According to an index that was given by hand, Al5Se8 (space group No. 216) (gap: HSE06, wavelength: 193, period: 100, width: 30, height: 150) (remark: with an index that was given by hand) has a WGP ER (λ = 193 nm) of 27.8 dB, a TM transmittance of the wire-grid polarizer at 193 nm of 28 %, a 193 nm refractive index (RI) of the film of 2.22 and a thin-film extinction coefficient (k) at λ = 193 nm of 1.91.